First-principles data

| Formula | Symmetry | Functional | Electrons per atom (filled shells, Ba 5p) | Band centre from the Fermi level (filled shells, Ba 5p) [eV] | Electrons per atom (filled shells, Zn 3d) | Band centre from the Fermi level (filled shells, Zn 3d) [eV] | Electrons per atom (filled shells, Ga 4s) | Band centre from the Fermi level (filled shells, Ga 4s) [eV] |
|---|---|---|---|---|---|---|---|---|
| GaZnBa2 | R3m | r2SCAN+rVV10 | 6.0 | -14.35 | 10 | -7.38 | 1.7 | -5.94 |